Calculated properties

When monoclinic Li$_{2}$MnSiO$_{4}$ (Pc, #7) (at T = 300 K) is calculated with r2SCAN+U, the median mean free path of heat-carrying phonons is 56 nm, the median phonon group velocity (heat-carrying modes) is 3.4 km s⁻¹ and the median phonon lifetime (heat-carrying modes) is 14 ps.

We ran r2SCAN on non-crystalline Sr$_{0.49}$Si$_{0.35}$La$_{0.1}$Y$_{0.06}$O$_{0.9}$N$_{0.35}$ (remark: a learned potential made the glass) and found that its formation energy per atom (ΔE$_{f}$) is -2.639 eV atom⁻¹.

We ran r2SCAN on monoclinic Tl$_{2}$Cr$_{2}$VSe$_{6}$ (C2/m, #12) and found that its electric field gradient (EFG) V$_{zz}$ at thallium nuclei is -11.8 ×10²¹ V/m², its quadrupole asymmetry parameter for thallium is 0.06, its electric field gradient (EFG) V$_{zz}$ at chromium nuclei is 0.56 ×10²¹ V/m², its quadrupole asymmetry parameter for chromium is 0.77, its magnitude of the Cr quadrupole coupling constant is 2.02 MHz and its highest zero-field quadrupole resonance frequency of the Cr nuclei is 1.11 MHz.

We ran r2SCAN on tetragonal KMg$_{3}$GeAs (P4/nmm, #129) and found that its E$_{f}$ is -0.61 eV atom⁻¹.

When tetragonal BaCa$_{2}$YPt (P4/mmm, #123) is calculated with r2SCAN, the net spin moment is 0.05 μB/atom.

We ran r2SCAN on monoclinic Sc$_{2}$FeSi$_{2}$ (C2/m, #12) and found that its E$_{f}$ is -0.72 eV atom⁻¹.

We ran r2SCAN on tetragonal LaIrSbO (P4/nmm, #129) and found that its hyperbolic window width is 0.40 eV and its average interband dielectric loss factor ε″ over the 800–2500 nm band is 5.5.

When AgMnBr₃ (C2/m) is calculated with r2SCAN+U+rVV10, the m$_{e}$* (DOS) is 0.34 m_0, the N$_{C}$ (300 K) is 5e+18 cm⁻³, the CB1–CB2 separation within the CBM spin channel is 0.53 eV, the hole effective mass is 1.7 m_0, the valence band DOS mass is 2.5 m_0 and the valence-band effective DOS at 300 K is 9.9e+19 cm⁻³.

We ran r2SCAN on monoclinic ordered Mg$_{0.125}$Zn$_{0.875}$O (Cm, #8) and found that its effective mass of electrons is 0.24 m_0.

When tetragonal BaMgAgGe$_{2}$ (I-4m2, #119) is calculated with HSE06, the calculated bandgap energy is 0.00 eV.

We ran r2SCAN on hexagonal La$_{2}$PtCuGe$_{2}$ (P-6m2, #187) and found that its ρλ product along the least favorable axis is 167 ×10⁻¹⁶ Ω m².

When monoclinic ordered BaLaAgSe$_{0.5}$S$_{2.5}$ (Cm, #8) is calculated with rev-vdW-DF2, the calculated direct band gap is 1.208 eV.